crystal & space group & functional & result \\
\hline
F7 La1 Mn1 & P2$_1$/c & r²SCAN+U & elastic stiffness C11 98.8 GPa; elastic stiffness C12 27.6 GPa; elastic stiffness C13 44.3 GPa; elastic stiffness C22 43.0 GPa; elastic stiffness C23 30.7 GPa; elastic stiffness C33 80.0 GPa \\
P4 Sr3 Zn2 & C2/m & r2SCAN & elastic stiffness C44 43.2 GPa; elastic stiffness C55 38.1 GPa; elastic stiffness C66 32.2 GPa; elastic stiffness C15 2.3 GPa; elastic stiffness C25 -1.1 GPa; elastic stiffness C35 7.9 GPa \\
As1 S1 Si1 & P$\bar{1}$ & r²SCAN+rVV10 & elastic stiffness C11 39.0 GPa; elastic stiffness C12 21.9 GPa; elastic stiffness C13 11.2 GPa; elastic stiffness C22 131 GPa; elastic stiffness C23 3.4 GPa; elastic stiffness C33 23.9 GPa \\
Mn1 Pr1 Si2 & Cmcm & r2SCAN & elastic stiffness C11 149 GPa; elastic stiffness C12 45.2 GPa; elastic stiffness C13 39.3 GPa; elastic stiffness C22 180 GPa; elastic stiffness C23 58.9 GPa; elastic stiffness C33 142 GPa \\
In1 Ta2 Ti2 & I4/mmm & r2SCAN & elastic stiffness C11 211 GPa; elastic stiffness C12 103 GPa; elastic stiffness C13 106 GPa; elastic stiffness C33 183 GPa; elastic stiffness C44 91.4 GPa; elastic stiffness C66 81.2 GPa \\
As4 La1 Sr2 Zn2 & C2/m & r²SCAN+rVV10 & elastic stiffness C44 37.2 GPa; elastic stiffness C55 33.5 GPa; elastic stiffness C66 38.2 GPa; elastic stiffness C15 4.7 GPa; elastic stiffness C25 -1.9 GPa; elastic stiffness C35 5.6 GPa \\
Cr2N & P-31m & r2SCAN & elastic stiffness C11 341 GPa; elastic stiffness C12 64.0 GPa; elastic stiffness C13 115 GPa; elastic stiffness C33 337 GPa; elastic stiffness C44 147 GPa; elastic stiffness C15 -13.7 GPa \\
Zr2TiNi3PdAs4 & Pm & r2SCAN & elastic stiffness C11 213 GPa; elastic stiffness C12 102 GPa; elastic stiffness C13 92.4 GPa; elastic stiffness C22 222 GPa; elastic stiffness C23 104 GPa; elastic stiffness C33 256 GPa \\